formula	symmetry	case	theory	result
Sr₇H₁₂Br₂	P-6	calculated at 300 K	DFT (r2SCAN)	50% thermal conductivity accumulation frequency 57 1/cm; 90% thermal conductivity accumulation frequency 111 1/cm
P4₂/nmc ZrO₂(001) with an I-42d CuBS₂(101) overlayer	-	-	r2SCAN+rVV10	work of separation 0.74 J/m²; shortest nearest-neighbor distance across the interface 1.94 Å; interface dipole Δ -0.04 eV
theta-Al₂O₃	C2/m	-	mBEEF	harmonic mean of the directional hole effective masses 4.415 m0
Hf₄In₃	P6/mmm	-	DFT (r2SCAN)	color coordinate L* 78; CIELAB a* -4; CIE 1976 b* coordinate 2; C* 5